formula & symmetry & system & functional & result \\
\hline
B$_{2}$NaO$_{6}$Os & P2$_{1}$ & - & r²SCAN & largest atomic moment 1.00 μB; magnetisation 0.00 T; lead of parallel spins over the best other order -191 meV per magnetic atom \\
cesium iridium phosphide CsIrP & P4/nmm & - & vdW-DF3-opt2 & energy of formation -0.55 eV per atom \\
indium manganite & R3 & - & r²SCAN+U & volume 11.5 Å³ per atom \\
MgRb$_{2}$Se$_{4}$Si & C2 & - & r²SCAN+rVV10 & change of the mean refractive index with pressure 47.54 10⁻³ per GPa; largest stress-optic coefficient 27.7 per TPa; largest acousto-optic figure of merit for longitudinal sound 69.98 10⁻¹⁵ s³/kg; largest Brillouin figure n⁷p²/ρv 687 10⁻⁹ m² s/kg \\
ordered Sn$_{0.5}$Si$_{1.5}$GeC & R3m & substitutional P on the C site (PC) (next to 4 Si), 25% P substitution & r²SCAN & density of states within about 0.4 eV of the Fermi level 0.165 states/eV per atom \\
KCrSe & P4/nmm & - & r²SCAN & density 3.80 g/cm³; energy above competing phases 182 meV/atom; cohesive energy 3.04 eV/atom \\
thallium bismuth sulfide & R$\bar{3}$m & - & optB86b-vdW & net moment 0.00 μB per atom \\
manganese beryllium silicide Mn$_{9}$Be$_{5}$Si$_{13}$ & I4mm & double counting: fixed, kelvin: 1200 & PBEsol+DMFT at 1200 K with a fixed double counting, paramagnetic & paramagnet's gap by DMFT 0.0 eV; mass enhancement by DMFT 1.3; electronic heat capacity coefficient γ by DMFT, per formula unit 28.5 mJ/(mol K²); paramagnet's largest lasting local moment along one axis by DMFT 0.3 μB; largest instantaneous local moment along one axis by DMFT 1.74 μB \\